DFT results

## GdAuTe2 (P-421m)
r2SCAN+rVV10 results
magnetic moment: 0.00 μB per atom

## monoclinic SiP2O7 (silicon pyrophosphate) (No. 14)
r²SCAN results
field gradient Vzz (Si): 3.42 ×10²¹ V/m²
field gradient's asymmetry (Si): 0.27
field gradient Vzz (P): 5.02 ×10²¹ V/m²
field gradient's asymmetry (P): 0.26

## orthorhombic VCr2C (No. 63)
r²SCAN results
elastic constant (C44): 149 GPa
elastic constant (C55): 203 GPa
elastic constant (C66): 178 GPa

## monoclinic YSc2 (No. 12)
r²SCAN results
nearest neighbours (Sc–Sc): 3.23 Å
nearest neighbours (Y–Sc): 3.32 Å

## rhombohedral Y8As3PTe3 (No. 166)
r2SCAN+rVV10 results
electrons per atom (filled shells, Y 4d): 2.1
electrons per atom (filled shells, As 4s): 1.5
band centre from the Fermi level (filled shells, As 4s): -11.37 eV
electrons per atom (filled shells, As 4p): 3.9
band centre from the Fermi level (filled shells, As 4p): -3.27 eV
electrons per atom (filled shells, P 3p): 4.0

## MgV2O2F8 (C2/m), at 300 K
r2SCAN+rVV10 results
median free path (heat carriers): 7.7 nm
median speed (heat carriers): 2.4 km/s
median lifetime (heat carriers): 2.8 ps

## monoclinic CsGa2H3P2O10 (No. 14)
r²SCAN results
electron effective mass: 0.48 electron masses

## cubic Ba2SrUO6 (No. 225)
r²SCAN results
highest NQR line (O): 0.238 MHz

## tetragonal Y2NiIr3P4 (No. 115)
r²SCAN results
interband ε2 (3 eV): 11
interband ε2 (5 eV): 8.4

## SrPt3Sn2 (P6/mmm)
r²SCAN results
formation energy: -0.67 eV per atom

## TaNbTi (Imma)
HSE06 results
remark: without LO-TO splitting
highest zone-center phonon: 353 cm⁻¹

## CaMg2Se3 (P-3m1)
HSE06 results
calculated band gap: 3.23 eV

## monoclinic MgH4O2Br2 (No. 12)
G0W0+BSE results
binding energy of the lowest direct exciton: 0.755 eV
energy of the lowest bright exciton: 6.911 eV
refractive index at 589 nm with excitons: 1.671

## YAcO2Se (P4mm)
r²SCAN results
isochoric specific heat at 298 K: 0.256 J/(g K)

## Ni6RuPt (P4/mmm)
r²SCAN results
absorption of a small sphere in water (400 to 700 nm): 11 μm²/μm³
absorption of a small sphere in water (700 to 1350 nm): 3.3 μm²/μm³

## tetragonal Cd4TeSeS2 (No. 121)
r2SCAN+rVV10 results
field gradient Vzz (S): -2.56 ×10²¹ V/m²
field gradient's asymmetry (S): 0.00
quadrupole coupling size (S): 4.29 MHz
highest NQR line (S): 2.15 MHz